Calculations on Ga5Ho3O12 garnet (at a temperature of 300 K) with r2SCAN yield an isotope-pure lattice thermal conductivity (LTC) of 6.6 W m⁻¹ K⁻¹, a constant-volume heat capacity of 2.76 MJ/(m³ K), a heat-capacity-weighted mean anharmonic linewidth relative to frequency (%) of 1.9 and a cubic force at classical thermal amplitudes (% of harmonic) of 15.